Calculated properties

| compound | symmetry | functional | result |
|---|---|---|---|
| tetragonal palladium(II) sulfide | - | r²SCAN0 | unit cell volume 273.6 Å³; number of formula units Z 8 |
| Pd5Pt | Cmmm | SevenNet-0 (machine-learned potential) | unit cell volume (Z = 2) 185.8 Å³ |
| cerium cobalt germanide CeCoGe | P4/nmm | PBEsol | unit cell volume 110.1 Å³; number of formula units Z 2; volume per atom 18.35 Å³ |
| Li4CaBi2 | R-3m | PBEsol | unit cell volume (hexagonal axes, Z = 3) 473.1 Å³ |
| Ta-Ni-Ru compound Ta2Ni3Ru3 | Pmmm | r²SCAN | unit cell volume (Z = 1) 106.4 Å³ |
| InGaSeTe | R3m | PET-OMAD-S+D3(BJ) (machine-learned potential) | unit cell volume (hexagonal axes) 330.7 Å³; number of atoms in the cell 12; volume per atom 27.56 Å³ |
| GeSiS2O2 | C2 | MACE-MPA-0 (machine-learned potential) | unit cell volume 231.4 Å³; number of formula units Z 2 |
| Mg3CuTi4N8 | P1 | PET-MAD-S 1.6 (machine-learned potential) | unit cell volume 180.7 Å³; number of formula units Z 1; volume per atom 11.29 Å³ |
| cesium sodium hydride CsNaH2 | Cmcm | r²SCAN | unit cell volume 380.3 Å³; number of formula units Z 4 |
| Mn-Pd compound MnPd3 | P6_3/mmc | r²SCAN+rVV10 | unit cell volume 117.7 Å³; number of formula units Z 2 |
| Mn-Cu-Ga compound MnCu2Ga | Fm-3m | PBEsol | unit cell volume 199.6 Å³; number of atoms in the cell 16; volume per atom 12.47 Å³ |
| Cs-Rb-Mg-Bi compound CsRb3Mg4Bi4 | I4mm | r²SCAN | unit cell volume 882.6 Å³; number of formula units Z 2 |
| InGaP2 | Pmn21 | CHGNet 0.3.0 (machine-learned potential) | unit cell volume (8 atoms) 184.5 Å³; volume per atom 23.07 Å³ |
| Ti-Ag-Cu compound Ti2AgCu | P4mm | HSE06 | unit cell volume (4 atoms) 62.26 Å³ |
| BaRh6B4 | P6/mmm | r²SCAN | unit cell volume (11 atoms) 158.2 Å³ |
| Hg2Cd5S7 | I-4m2 | LDA | unit cell volume (28 atoms) 667.1 Å³ |
| magnesium mercury telluride MgHg2Te3 | Cmc2_1 | r²SCAN | unit cell volume (Z = 4) 838.3 Å³ |
| Mg-Cu compound MgCu5 | C2/m | r²SCAN | unit cell volume 148.8 Å³; number of formula units Z 2 |
| lithium strontium copper nitride Li8Sr2Cu3N5 | Cmmm | r²SCAN | unit cell volume 470.9 Å³; number of formula units Z 2 |
| Cr-Os-Cu compound CrOsCu | P-3m1 | PBE | unit cell volume 233.1 Å³; number of formula units Z 6 |
| Ge3P4 | P63/m | PBEsol | unit cell volume (Z = 2) 322.6 Å³ |
| zirconium cobalt germanide ZrCo2Ge | Immm | HSE06 | unit cell volume 111.2 Å³; number of atoms in the cell 8 |
| strontium gallium phosphide SrGa2P2 | P2_1/c | r²SCAN | unit cell volume (20 atoms) 450.6 Å³; volume per atom 22.53 Å³ |
| Ni3CoO7 | P-1 | r²SCAN | unit cell volume (22 atoms) 192.9 Å³ |
| BeCdSSe | P3m1 | PBEsol | unit cell volume (4 atoms) 82.19 Å³ |
| RbSrLaTeO6 | F-43m | PET-OMat-S (machine-learned potential) | unit cell volume (40 atoms) 641.1 Å³ |
| In2Al5As6Sb | R3m | r²SCAN | unit cell volume (hexagonal axes) 1059 Å³; number of formula units Z 3; volume per atom 25.22 Å³ |
| D022 TaPt3 | I4/mmm | MACE-MPA-0 (machine-learned potential) | unit cell volume 127.1 Å³; number of formula units Z 2 |
| zirconium tin nitride ZrSn2N4 | Imma | r²SCAN+rVV10 | unit cell volume (Z = 4) 373.2 Å³ |
| inverse spinel magnesium ferrite | Imma | rev-vdW-DF2 | unit cell volume (28 atoms) 290.4 Å³; volume per atom 10.37 Å³ |
| HfZrWC | P-6m2 | PBEsol | unit cell volume 128.1 Å³; number of atoms in the cell 8 |
| VCr7 | I4/mmm | r²SCAN | unit cell volume 184.3 Å³; number of formula units Z 2 |